Calculated properties

compound	symmetry	case	functional	remark	E_form (EF at midgap) [eV]
ZrO2	P42/nmc	interstitial Ag, in the growth that favours it most	r2SCAN with HSE06 band edges	further charges may be stable	4.90